First-principles data

formula & space group & case & theory & remark & result & expt. \\
\hline
LiTiCl$_{3}$ & #155 & - & r2SCAN+U+rVV10 & - & density 2.62 g/cm³; energy above competing phases 27 meV/atom & - \\
RbCo$_{2}$As$_{2}$ & #139 & - & DFT (r2SCAN) & - & density 5.80 g/cm³; energy above competing phases -50 meV/atom; cohesive energy 3.55 eV/atom; states at Fermi level 0.36 per eV per atom & - \\
CeVO4 & I41/amd & - & r2SCAN+U & - & density 4.76 g/cm³; energy above competing phases -82 meV/atom & density 4730 kg/m³ (295 K) \\
CdCl2-type CdBr$_{2}$ & - & +1.2% biaxial strain in the (0001) plane & PET-OMat-S+D3(BJ) (machine-learned potential) & - & energy relative to the unstrained cell 1.451 meV/atom; mean in-plane stress, positive in tension 0.623 GPa & - \\
BaSr$_{3}$N$_{2}$Br$_{2}$ & #6 & - & DFT (LDA) & - & volume 24.1 Å³/atom & - \\
BaNiO2 & Fdd2 & - & r2SCAN+U & - & net moment 0.00 μB/atom & - \\
cuprite Cu$_{2}$O & - & - & GW (G0W0 from LDA) & - & computed smallest direct gap 1.404 eV & band gap 2.1 eV (298 K) \\
LiSrSb & #216 & - & hybrid DFT (HSE06) & - & computed least direct gap 2.47 eV & - \\
MoRu$_{2}$Al & #123 & - & SevenNet-0 (machine-learned potential) & without LO-TO splitting & top optical phonon 283 cm-1 & - \\
LaSbO$_{4}$ & #36 & - & hybrid DFT (HSE06) & - & computed band gap 4.10 eV & - \\
BaAuBi & #194 & - & hybrid DFT (HSE06) & - & computed band gap 0.00 eV & - \\
Cs$_{3}$BiBr$_{6}$ & #84 & - & DFT (r2SCAN) & - & electronic permittivity 3.40 & - \\
MgMn4Te5 & I-4 & - & r2SCAN+rVV10 & - & largest altermagnetic splitting 0.23 eV; mean altermagnetic splitting 0.054 eV; lead of the best altermagnetic order over the best other 2.4 meV per magnetic atom & - \\
Mn$_{4}$As$_{2}$Te & #166 & - & r2SCAN+rVV10 & - & density 5.94 g/cm³; energy above competing phases 12 meV/atom; cohesive energy 3.65 eV/atom & - \\
CsTl$_{3}$F$_{4}$ & #8 & - & DFT (r2SCAN) & - & energy above competing phases 14 meV/atom & - \\
Cu$_{9}$Hg$_{2}$S$_{7}$ & #5 & - & DFT (r2SCAN) & - & density 6.38 g/cm³; cohesive energy 3.36 eV/atom; states at Fermi level 0.275 per eV per atom & - \\
CsAlAs$_{2}$O$_{7}$ & #14 & - & r2SCAN+rVV10 & - & energy of formation -2.01 eV/atom & - \\
Ga$_{3}$Al$_{3}$P$_{2}$As$_{4}$ & #156 & neutral Ga vacancy (VGa) (site 1 of 3), 36-atom cell, from the pure elements & DFT-PBEsol & doubtful & defect formation energy 3.24 eV & - \\
MoBr$_{2}$F & #59 & - & r2SCAN+rVV10 & - & density 4.70 g/cm³; cohesive energy 3.74 eV/atom & - \\
AgTaOCl4 & C2/m & - & derived from perturbation theory for the dielectric response (r2SCAN) & - & largest principal refractive index 2.14; largest principal Born charge of Ta 10.15 e & - \\
BAl$_{2}$As$_{3}$ & #44 & - & DFT-PBEsol & - & computed smallest direct gap 0.906 eV & - \\
GaAl$_{2}$P$_{2}$Sb & #156 & - & PET-OMat-S (machine-learned potential) & - & energy of formation -0.38 eV/atom & - \\
MoGeC$_{2}$ (11-20) surface & #156 & 6.4 Å film & DFT (r2SCAN) & doubtful: it includes the strain energy of another functional's geometry & surface energy 1.93 J/m2 & - \\
MoSCl & P-1 & - & optB88-vdW & - & net moment 0.00 μB/atom & - \\